Calculated properties

r2SCAN+rVV10 gives Ti$_{2}$NbTe$_{6}$ [#12] a G of 16.8 GPa, a Young's modulus (Y) of 42.5 GPa, a Poisson's coefficient ν of 0.27, a calculated density of 6.28 g/cm3, a modulus of hydrostatic compression of 28.0 GPa and an elastic anisotropy (universal index) of 2.7.
HLE17 predicts that a neutral Y monovacancy (V$_{Y}$) in YZr$_{2}$Ni$_{9}$ [#123] (periodic cell with 48 atoms) (remark: doubtful) has a DOS within ~0.4 eV of E$_{F}$ of 0.503 states/eV per atom.
r2SCAN+rVV10 predicts that Ho(10-11) covered by Zr$_{2}$Se(010), fit 3 has a work of separation of 2.47 J/m², a minimum distance across the interface d$_{min}$ of 2.72 Å and a contact potential difference of 0.457 eV.
r2SCAN+SOC predicts that V$_{2}$Mo$_{2}$O$_{11}$ [#166] (remark: The undoped crystal's own electrons and holes change the coefficient by 10 μV/K or more up to 10¹⁸ per cm³ at 600 K and up to 10¹⁹ at 900 K, and the second set's often at heavier doping and lower temperature too. Those values, of which some even have their sign reversed, hang on the gap, and on giving electrons and holes the same relaxation time. r2SCAN usually makes a gap too narrow. HSE06 gives these bands a gap of 1.74 eV) has a Seebeck coefficient at zero doping and T = 600 K of -495 uV/K and a Seebeck coefficient at zero doping and T = 900 K of -366 uV/K.